Calculated properties

At the hybrid DFT (HSE06) level, VZnAl2 intermetallic (space group I-4m2) shows a V/N of 14 Å^3/atom. At the r²SCAN+rVV10 level, CsMgCl3 (cesium magnesium chloride) (space group P63/mmc) shows a V/N of 27 Å^3/atom. At the DFT (r2SCAN) level, Nb6WRh intermetallic (space group Pm-3) shows a N(EF) of 0.83 per eV per atom. According to r²SCAN+rVV10 shifted to the HSE06 gap, USbSe4 (space group C2/m) has a calculated absorption onset energy minus bandgap of 0.17 eV, a threshold energy for direct absorption of 10 per micrometer of 2.11 eV, a direct absorption coefficient at 589 nm of 9.8 per μm and a photovoltaic efficiency limit of a 0.5 μm film from direct optical transitions of 27.6 %.